First-principles data

formula  symmetry  theory  result
monoclinic C₆H₁₆Ag₂Br₄N₂  P2₁/c  r2SCAN+rVV10  elastic modulus c44 7.5 GPa; elastic modulus c55 7.9 GPa; elastic modulus c66 6.3 GPa; elastic modulus c15 -2.8 GPa; elastic modulus c25 -3.4 GPa; elastic modulus c35 1.9 GPa
orthorhombic Gd1 Lu1 S3  Cmcm  r²SCAN  NN Lu–S separation 2.61 angstrom; NN Gd–S separation 2.73 angstrom
tetragonal Ru2 Si2 Tm1  I4/mmm  r²SCAN  DOS at EF 0.43 per eV per atom
monoclinic Au2 La1 Sn2  P2₁/m  BEEF-vdW  formation enthalpy -0.56 eV per atom